DFT results

Crystal	Symmetry	Method	Result
chalcopyrite silver gallium sulfide	I-42d	DFT-PBE	volume of the conventional unit cell (Z = 4) 354.1 Å³
Cs4Au2PBi	Amm2	DFT-r2SCAN	volume of the conventional unit cell (16 atoms) 641.1 Å³